RPBE run on CaSc4O6 (Cmcm, #63), (130) facet finished: ΔE_ads of undissociated N2 at the RPBE level = -0.83 eV